At the HSE06 with spin-orbit coupling where it matters, at 300 K level, tetragonal thallium indium selenide shows a HSE06 hole DOS mass of 0.63 mₑ.